Calculated properties

We ran DFT-r2SCAN on Sc2ZnSn (Fm-3m) and found that its volume per atom is 20.4 Å³ per atom. We ran DFT-r2SCAN on Cs4Co2Fe2O9 (P-3) and found that its total magnetic moment per atom is 0.00 μ_B/atom. When Rb2CaSnPo4 (I-42m) is calculated with r2SCAN+rVV10, the energy relative to competing phases is 24 meV per atom. When Ba3N2H4 (R-3m) is calculated with r2SCAN+rVV10, the effective hole mass m_h* along the direction of largest mass is 2.19 m0, the separation ΔE between the top valence band and the next lower band at the hole band edge is 0.38 eV, the minimum energy separation to the next conduction band for states near the CBM is 1.23 eV, the smallest separation ΔE_min to the next band for near-edge hole states is 0.05 eV and the limited density-of-states mass m_de for electrons is 2.52 m0. When HfCu2Si2 (I4/mmm) is calculated with PBEsol, quasi-harmonic to first order, the orientationally averaged linear TEC α at T = 300 K (GGA-PBEsol) is 11.0 ppm/K, the PBEsol mean coefficient of linear thermal expansion (CLTE) between 300 and 1000 K is 12.0 ppm/K, the average Grüneisen parameter at 300 K (PBEsol) is 1.95 and the isochoric thermal pressure coefficient at 300 K calculated with the PBEsol functional is 5.19 MPa/K. When HgCH4 (P2_1/m) is calculated with r2SCAN+D4, the crystal density is 4.64 g/cm3 and the energy relative to competing phases is 265 meV per atom. We ran DFT-r2SCAN on CuSeS (P213) and found that its formation energy per atom is -0.14 eV per atom. We ran DFT-r2SCAN on Li5Ir2AlSi2 (R-3m) and found that its formation energy per atom is -0.44 eV per atom. When PbICl (lead chloroiodide) (F-43m) is calculated with DFT-HSE06, the computed bandgap energy is 3.24 eV. We ran DFT-r2SCAN on NaRh2H6 (P-6m2) (remark: the magnetic order is undecided) and found that its total magnetic moment per atom is 0.05 μ_B/atom. When TaSCl (R3m) is calculated with DFT-PBE, the crystal density is 6.36 g/cm3 and the cohesive energy is 5.36 eV per atom. We ran PBEsol+DMFT at 600 K with a fixed double counting on KMnGa2As (P4/nmm) (double counting: fixed, kelvin: 600) and found that its magnetic-ion character at the poorer band edge in DMFT, set to 0 if gapless or if a wide band determines the gap is 0.0 %. When a sheet of Sb2SSeTe (R3m) (1 layer) is calculated with r2SCAN+D3(BJ), the cleaving energy is 0.36 J m-2. When AlOCl (Pmmn) is calculated with r2SCAN, of the electrons alone, the RI is 1.712 and the birefringence δ is 0.124. We ran BLYP on Hg4ZnSe5 (R3m) (+0.5% biaxial strain in the (0001) plane) and found that its E(ε) − E(0) is 0.460 meV per atom and its direction-averaged in-plane stress σ_ip (positive for tension) is 0.478 GPa. When LuRu2Si2 (I4/mmm) is calculated with DFT-r2SCAN, the density of electronic states g(E) within roughly 0.2 eV on either side of the Fermi level is 0.451 states/eV per atom, the free-carrier plasma energy averaged over all directions is 4.695 eV, the ħω_p,ab is 4.315 eV, the bare c-axis plasma frequency ω_p,c is 5.375 eV, the directionally averaged resistivity–mean free path product is 13.18 10⁻¹⁶ Ω m² and the in-plane ρλ product is 15.64 10⁻¹⁶ Ω m². Experiment gives VI2 (P-3m1) a density of 5.26 g/cm³ and a cohesive energy of 3.4 eV per atom (heats of formation). We ran r2SCAN+rVV10 on VI2 (vanadium(II) iodide) (Pnma) and found that its crystal density is 5.36 g/cm3, its energy relative to competing phases is 38 meV per atom and its cohesive energy is 3.43 eV per atom. When Li5Rh2AlSi2 (R3m) is calculated with DFT-r2SCAN, the crystal density is 4.07 g/cm3, the cohesive energy is 3.69 eV per atom and the DOS(E_F) is 0.27 per eV per atom. When Ta5Os2Cu (R-3m) is calculated with DFT-PBE, the formation energy per atom is -0.20 eV per atom. When LaAgO2 (R-3m) is calculated with DFT-r2SCAN, the m*_DOS,e is 0.40 m0, the effective electron mass m_n* in the direction of lowest mass is 0.38 m0, the largest principal value of the conduction-band effective mass tensor is 0.45 m0, the CB to CB+1 separation ΔE at the CBM k-point is 2.81 eV, the DOS effective mass m_d* for holes is 6.49 m0 and the hole effective mass in the lightest direction is 1.13 m0. When Be5Pd (F-43m) is calculated with DFT (LDA), the formation energy per atom is -0.34 eV per atom. When KCuZnTe2 (I-4m2) is calculated with DFT-HSE06, the computed smallest valence-to-conduction band separation at the same k-point is 1.94 eV. When NaSc(CN2)2 (Pbcn) is calculated with DFT-HSE06, the computed smallest valence-to-conduction band separation at the same k-point is 4.51 eV. When CuCo3O6 (R32) is calculated with r2SCAN+U, the volume per atom is 8.8 Å³ per atom.